Simulation summary

crystal & space group & method & magnetic polarization J [T] & spin polarization P at the Fermi energy [%] \\
\hline
hexagonal VSe2 & P6_3/mmc & r²SCAN+rVV10 & 0.002 & 34 \\